{"compound": "Sc₂InN₃", "space_group": "P-3m1", "method": "PBEsol", "unit cell volume (Z = 1) [Å³]": 69.58}
{"compound": "W₂Co₂CuAl₃", "space_group": "Pmmm", "method": "PBEsol", "unit cell volume (Z = 1) [Å³]": 104.9}